[hybrid DFT (HSE06)] La substituting for Ti at the C54-TiSi₂(010)/Si(001) interface, at a coverage of 1.35 × 10¹⁴ atoms cm⁻² (remark: the contact is strongly strained; a lone dopant may differ; an idealized interface; the same calculation in r2SCAN failed its lab check): energy relative to the main interface site (in place of Ti, in the second atomic layer of C54-TiSi2) = 0.00 eV, energy relative to the main interface site (in place of Ti, in the interior of C54-TiSi2) = 3.59 eV
[DFT (r2SCAN)] Si(001)/SiO₂ interface with a dimer and interstitial Cl, at a coverage of 1.69 × 10¹⁴ atoms cm⁻² (remark: energies inside the insulator are largely the cost of charging the slab; a lone dopant may differ; an idealized interface; this method failed its lab check): energy relative to the main interface site (as an interstitial, in the interior of Si) = 2.91 eV, energy relative to the main interface site (as an interstitial, in the interface) = 0.00 eV, energy relative to the main interface site (in place of O, in the interface) = -0.09 eV, energy relative to the main interface site (as an interstitial, in the interior of SiO2) = 1.61 eV, energy relative to the main interface site (in place of O, in the interior of SiO2) = 1.16 eV
[DFT (r2SCAN)] Pd(001)/GaAs(001) contact with Pt substituted for Pd at the interface, at a coverage of 1.56 × 10¹⁴ atoms cm⁻² (remark: an idealized interface; this method failed its lab check on Si and Ge): energy relative to the main interface site (in place of Pd, in the first atomic layer of Pd) = 0.00 eV, energy relative to the main interface site (in place of Pd, in the second atomic layer of Pd) = 0.00 eV, energy relative to the main interface site (in place of Pd, in the interior of Pd) = -0.02 eV
[DFT (r2SCAN)] type-A NiSi₂(111)/Si(111) interface with As substituted for Si, at a coverage of 1.95 × 10¹⁴ atoms cm⁻² (remark: an idealized interface; this method failed its lab check): energy relative to the main interface site (in place of Si, in the interior of NiSi2) = 0.87 eV
[DFT (r2SCAN)] As_Si substitutional defect at the Si(111)/C49-TiSi₂(131) interface, at a coverage of 1.3 × 10¹⁴ atoms cm⁻² (remark: an idealized interface; this method failed its lab check): energy relative to the main interface site (in place of Si, in the interior of Si) = 1.20 eV, energy relative to the main interface site (in place of Si, in the sixth atomic layer of Si) = 1.02 eV, energy relative to the main interface site (in place of Si, in the third atomic layer of Si) = 0.59 eV, energy relative to the main interface site (in place of Si, in the first atomic layer of Si) = 0.00 eV, energy relative to the main interface site (in place of Si, in the first atomic layer of C49-TiSi2) = 0.38 eV, energy relative to the main interface site (in place of Si, in the interior of C49-TiSi2) = 1.28 eV
[DFT (r2SCAN)] Al in place of Si at the interface of SiO2 on Si(001), model with a dimer, 1.69×10¹⁴ per cm² (remark: energies inside the insulator are largely the cost of charging the slab; an idealized interface; this method failed its lab check): energy relative to the main interface site (in place of Si, in the interior of Si) = 1.04 eV, energy relative to the main interface site (in place of Si, in the sixth atomic layer of Si) = 1.02 eV, energy relative to the main interface site (in place of Si, in the third atomic layer of Si) = 0.94 eV, energy relative to the main interface site (in place of Si, in the first atomic layer of Si) = 0.00 eV, energy relative to the main interface site (in place of Si, in the interior of SiO2) = 1.90 eV